WNi2 (Cmcm) was studied in DFT (r2SCAN), where its distance from W to its farthest first-shell neighbor equals 2.604 Å.